Computed values

Task: estimate the MACE-MPA-0 (machine-learned potential) result for hexagonal YPtPdIn in No. 186 (remark: without LO-TO splitting).
Answer: highest Γ-point phonon frequency 158 cm^-1

Task: estimate the DFT-r2SCAN result for monoclinic lithium gadolinium tetraphosphate in No. 15 (at T = 600 K).
Answer: κ_L ∥ a (within one 100 nm grain) 1.6 W m-1 K-1, lattice thermal conductivity κ_L of an individual 100 nm crystallite along the b axis 1.6 W m-1 K-1 and phonon thermal conductivity in the c direction inside one 100 nm grain 1.3 W m-1 K-1